First-principles data

At the r2SCAN+rVV10 level, GaS (P6$_3$/mmc) shows a vertical distance between the top and bottom atoms of a layer of 4.58 angstrom, a relaxation strain of the exfoliated layer of 0.0 %, an interlayer spacing in the crystal of 7.78 angstrom and a min. interlayer contact length of 3.81 angstrom. According to r2SCAN+rVV10, monoclinic Sr6AuN (C2/m, #12) has a vertical distance between the top and bottom atoms of a layer of 3.68 angstrom, an interlayer spacing in the crystal of 6.24 angstrom and a min. interlayer contact length of 4.39 angstrom.